Simulation summary

* Hg3P2Cl2 (C2/m): r2SCAN+rVV10 magnetic moment 0.00 μB/formula unit
* lutetium boride (LuB) (Fm-3m, #225): r²SCAN magnetic moment 0.00 μB/formula unit
* barium vanadium oxide (BaVO3) (R-3m, #166): HSE06 magnetic moment 1.0 μB/formula unit
* barium platinum nickel oxide (Ba2PtNiO6) (Fm-3m, #225): r²SCAN magnetic moment 4.0 μB/formula unit
* CsI2Br (cesium diiodobromide) (Pnma, #62): r²SCAN magnetic moment 0.00 μB/formula unit
* lithium yttrium carbide (LiYC) (Cmcm, #63): r²SCAN magnetic moment 0.00 μB/formula unit
* Pb2MnWO6 (P21/c): TM (remark: not the ground state) magnetic moment 5.0 μB/formula unit
* Li7Ge2AsO10 (C2/m, #12): r²SCAN magnetic moment 0.00 μB/formula unit